First-principles data

Q: What does r2SCAN+rVV10 give for K3TlS3 (space group C2/m)?
A: The volume is 30.8 Å^3/atom.

Task: estimate the r²SCAN result for matteuccite (NaHSO4·H2O).
Answer: Froehlich coupling parameter of the electron polaron 3.25, conduction-band polaron binding energy 192 meV, polaron mass for electrons 1.1 m₀, hole–LO-phonon Fröhlich coupling αh 15.2 and effective LO phonon energy ħω_LO 56 meV